1. CdZn3S3Te (space group P3m1), at 0.5 GPa: GGA-PBEsol wavenumber of the lowest-lying optical phonon at the Brillouin zone centre (negative if imaginary) 36.80 cm^-1